At the DFT (r2SCAN) level, Ca2V2O7 in C2/m shows a linear CTE α_avg (300 K) of 2.830 10⁻⁶/K, a Grüneisen constant γ at 300 K of 0.314, an isobaric heat capacity at 300 K of 204.1 J/(mol K) and an absolute entropy at 298.15 K of 221.9 J/(mol K). In the lab, Ca2V2O7 (P-1) shows a heat capacity of 213.9 J/(mol K) (298 K) and a standard entropy of 220.5 J/(mol K) (298 K).

At the DFT (r2SCAN) level, co-substituted Au5Zn8 (Cu on 4/10 Au sites, Sn on 2/16 Zn sites) (remark: it fails the test of stability) shows a (V_compound − V_elements)/V_elements of -2.35 %, an energy of formation ΔE_f of -0.111 eV/atom and a decomposition energy (compound minus competing phases) of 0.058 eV/atom.

According to DFT (r2SCAN), Zr2Ni2GaBi in I-42d, #122 has a constant-volume heat capacity (Cv, 50 K) of 36.6 J/(mol K), a constant-volume heat capacity (Cv, 100 K) of 93.0 J/(mol K), a constant-volume heat capacity (Cv, 200 K) of 131.4 J/(mol K), a constant-volume heat capacity (Cv, 298 K) of 141.0 J/(mol K), a constant-volume heat capacity (Cv, 600 K) of 147.6 J/(mol K) and a constant-volume heat capacity (Cv, 1000 K) of 148.8 J/(mol K).

At the PBEsol+DMFT level, MnAl6Ge2 in P-62m, #189 (on the lattice of MnAl6Sn2) shows a Sommerfeld parameter γ of 26.514 mJ/(mol K²).

At the r2SCAN+U level, AgNi2CoF8 in Cmmm, #65 shows a lattice vibrational entropy at 50 K of 22 J/(mol K), a lattice vibrational entropy at 100 K of 79 J/(mol K), a lattice vibrational entropy at 200 K of 203 J/(mol K), a lattice vibrational entropy at 298 K of 299 J/(mol K), a lattice vibrational entropy at 600 K of 492 J/(mol K) and a lattice vibrational entropy at 1000 K of 642 J/(mol K).

According to DFT (r2SCAN), Y6C3OS2 in C2/m has an energy above the hull (EAH) of 64 meV/atom, an energy of cohesion of 6.31 eV/atom, a DOS at E_F of 0.014 per eV per atom, a bare Sommerfeld coefficient of 0.4 mJ/(mol K²) and a crystallographic density D_x of 5.02 g/cm^3.

According to DFT (r2SCAN), Ni2InS3 in P-3m1 has an energy above the hull (EAH) of 81 meV/atom, an energy of cohesion of 3.93 eV/atom, a DOS at E_F of 0.22 per eV per atom, a bare Sommerfeld coefficient of 3.12 mJ/(mol K²) and a crystallographic density D_x of 5.38 g/cm^3.

At the DFT (r2SCAN) level, Y2Cu3Ga in Imm2, #44 shows an energy above the hull (EAH) of 67 meV/atom, an energy of cohesion of 4.14 eV/atom, a DOS at E_F of 0.73 per eV per atom, a bare Sommerfeld coefficient of 10.38 mJ/(mol K²) and a crystallographic density D_x of 6.31 g/cm^3.

At the r2SCAN+rVV10 level, SrIn2As in Amm2 shows an energy above the hull (EAH) of 132 meV/atom, an energy of cohesion of 3.18 eV/atom, a DOS at E_F of 0.32 per eV per atom, a bare Sommerfeld coefficient of 3.04 mJ/(mol K²) and a crystallographic density D_x of 5.84 g/cm^3.

At the DFT (r2SCAN) level, Ca3Rh(CN)3 in P6_3/m, #176 shows a lattice vibrational entropy at 50 K of 19 J/(mol K), a lattice vibrational entropy at 100 K of 65 J/(mol K), a lattice vibrational entropy at 200 K of 152 J/(mol K), a lattice vibrational entropy at 298 K of 221 J/(mol K), a lattice vibrational entropy at 600 K of 364 J/(mol K) and a lattice vibrational entropy at 1000 K of 481 J/(mol K).

At the r2SCAN, harmonic level, Ti4MoC5 in R-3m, #166 (element: Mo) shows a r2SCAN first phonon gap ω_top/ω_bottom (no gap = 1) of 1.16, a zero-point energy (r2SCAN) of 79.8 meV/atom, a r²SCAN-calculated S_vib at 298 K of 142 J/(mol K), a r2SCAN Mo-projected mean phonon frequency ⟨ω⟩ of 165 1/cm, a r²SCAN average force constant of molybdenum of 181 N/m and a 1D u_rms(Mo) at 0 K (r2SCAN) of 0.0344 Å.

According to DFT (r2SCAN), Sc3Zr2S8 in C2/m, #12 has an energy above the hull (EAH) of 79 meV/atom, an energy of cohesion of 5.59 eV/atom, a DOS at E_F of 0.22 per eV per atom, a bare Sommerfeld coefficient of 6.8 mJ/(mol K²) and a crystallographic density D_x of 3.38 g/cm^3.